Formula; Symmetry; Functional; Magnetic moment [μB/formula unit]
Cl6 Cr1 Li1 V1; Fdd2; GGA-PBE; 6.00
KNaTeS2; Cmc21; r²SCAN+rVV10; 0.00
VNi6Al3; P21/m; r2SCAN meta-GGA; 0.00
BC6; R-3; r2SCAN meta-GGA; 0.00